Calculated properties

DFT (PBE) predicts that Na2La2Fe2Cl3 (P-3m1, trigonal) has a cell volume (9 atoms) of 210.7 Å³.
PET-OMAD-S (machine-learned potential) gives Y2Ru2GeSi (Pmn21, orthorhombic) a unit cell volume of 213.3 Å³ and a number of formula units Z of 2.
DFT (PBEsol) predicts that ZnIn2SiO6 (R3, rhombohedral) has a unit cell volume (hexagonal axes, 30 atoms) of 319.0 Å³.
r2SCAN meta-GGA gives Sr2STe (P4/nmm, tetragonal) a volume of the conventional unit cell of 293.6 Å³ and a number of formula units Z of 2.
DFT (PBEsol) predicts that Mg4ZrTiFe2Rh8 (I4/mmm) has a conventional cell volume of 461.2 Å³ and a number of formula units Z of 2.
r2SCAN meta-GGA gives LiMgTa4O12 (Pmmm, orthorhombic) a volume of the conventional unit cell of 419.4 Å³ and a number of atoms in the cell of 36.
SevenNet-0 (machine-learned potential) predicts that YLuBiSbO8 (C2, monoclinic) has a cell volume V of 312.8 Å³ and a number of formula units Z of 2.
DFT (PBEsol) gives tetragonal hafnia a unit cell volume of 64.74 Å³, a number of formula units Z of 2 and a volume per atom of 10.79 Å³.
rVV10 predicts that ZrSeTe (C2/m, monoclinic) has a volume of the conventional unit cell (12 atoms) of 348.9 Å³.
GFN1-xTB (tight binding) gives ordered In0.6Al0.4P (R3m, rhombohedral) a unit cell volume (hexagonal axes) of 733.3 Å³ and a number of atoms in the cell of 30.
PBE+rVV10L gives MnPt (P4/mmm) a unit cell volume (2 atoms) of 28.83 Å³.
MACE-MPA-0 (machine-learned potential) predicts that Sn3Zn2O5 (R-3m) has a volume of the conventional unit cell (hexagonal axes) of 419.1 Å³ and a number of atoms in the cell of 30.
SCAN gives GaBAs2 (P-4m2, tetragonal) a unit cell volume of 71.76 Å³, a number of formula units Z of 1 and a volume per atom of 17.94 Å³.
MACE-MPA-0 (machine-learned potential) predicts that BeHg3S4 (I-42m, tetragonal) has a cell volume of 367.3 Å³, a number of atoms in the cell of 16 and a volume per atom of 22.96 Å³.
PET-OMat-S (machine-learned potential) predicts that Zr4Ni7Ge6 (Im-3m, cubic) has a volume of the conventional unit cell of 499.9 Å³ and a number of atoms in the cell of 34.
WC predicts that Mg3BN3 (P4/mmm) has a unit-cell volume of 76.31 Å³, a number of formula units Z of 1 and a volume per atom of 10.90 Å³.
r2SCAN meta-GGA gives LiTiRhPb (F-43m, cubic) a cell volume (Z = 4) of 257.2 Å³ and a volume per atom of 16.08 Å³.
HSEsol gives Cs17LiPr18S36 (P3m1, trigonal) a conventional cell volume (Z = 1) of 2210 Å³.
r2SCAN meta-GGA predicts that wurtzite indium(III) arsenide (P63mc, hexagonal) has a unit-cell volume (4 atoms) of 114.0 Å³.
DFT (PBEsol) predicts that U2TlSe6 (Immm, orthorhombic) has a cell volume V (Z = 2) of 458.7 Å³ and a volume per atom of 25.48 Å³.
HSE12+SOC predicts that Ag2HgSiS2Te2 (Fmm2, orthorhombic) has a unit-cell volume (Z = 4) of 872.9 Å³.
r2SCAN meta-GGA predicts that Mo16Co16Ga15 (I-43m) has a cell volume V (94 atoms) of 1380 Å³.
r2SCAN meta-GGA gives InAl5AsSb5 (P3m1, trigonal) a unit cell volume (12 atoms) of 351.2 Å³.
DFT (PBEsol) gives LiAg2NbSe4 (P-42m, tetragonal) a cell volume V (8 atoms) of 227.4 Å³ and a volume per atom of 28.43 Å³.